| crystal | symmetry | system | functional | remark | result |
|---|---|---|---|---|---|
| Ni12IrCu3 | P4/mmm | - | r²SCAN | - | shortest Ni–Cu bond length 2.46 angstrom; nearest-neighbour Ni–Ni distance 2.47 angstrom; shortest Ni–Ir bond length 2.50 angstrom |
| La2MnPd9 | P4/mmm | - | r²SCAN | - | palladium 4d occupation number per atom 9.3; palladium 4d band centre (filled states only, Fermi level at zero) -2.54 eV |
| BaZn3Sb3 | R-3 | - | r2SCAN+rVV10 | - | CIELAB lightness L* 66; CIELAB red-green coordinate a* -4; CIELAB yellow-blue coordinate b* -3; C*_ab 5 |
| La3Pt2Si3 | Cmcm | - | r²SCAN | - | nearest-neighbour Si–Si distance 2.37 angstrom; shortest Pt–Si bond length 2.48 angstrom; shortest La–Pt bond length 3.08 angstrom; shortest La–Si bond length 3.12 angstrom |
| ordered PbI0.75Br1.25 | P3m1 | - | r2SCAN+rVV10 | - | basal-plane hole effective mass 3.5 mₑ; effective hole mass along the crystallographic c axis 19 mₑ |
| A-lanthanum oxide | - | F_{O}–Vac_{La} | PBE0 | the host may rearrange around F_O–v_La(+1); the host may rearrange around F_O–v_La(0); F_O–v_La can rearrange into a lower defect | (+1/0) defect level above the top of the valence band 1.36 eV |
| C28H32MnN10O8 | P-1 | - | HSE | - | calculated band-gap energy 3.69 eV |
| CaSiTeO6 | P312 | - | AM05 | - | calculated smallest direct gap 3.889 eV |
| Fm-3m ZrO2(111) on monolayer MoS2 | - | - | r2SCAN+rVV10 | it rests on a soft mode; this method missed its lab check | out-of-plane static ε_r of the film 37.3 |
| LaPt2Ge | Pnma | - | r²SCAN | - | average imaginary part of the interband relative permittivity (800–2500 nm) 29 |
| InAs (indium arsenide) | - | Ir_{In} center | r2SCAN+rVV10 with HSE06 band edges | - | N_unpaired (q = +2) 0.00; N_unpaired (q = +1) 1; N_unpaired (q = 0) 0.00 |
| CaNbVO6 | P-31c | electrons as charge carriers | r2SCAN + SOC | The electrons are so heavy that they may hop rather than move in bands, which the calculation assumes | Seebeck coefficient at 900 K and a carrier concentration of 1e+18 cm⁻³ -868 uV/K; Seebeck coefficient at 900 K and a carrier concentration of 1e+19 cm⁻³ -669 uV/K; Seebeck coefficient at 900 K and a carrier concentration of 1e+20 cm⁻³ -471 uV/K; Seebeck coefficient at 900 K and a carrier concentration of 1e+21 cm⁻³ -271 uV/K |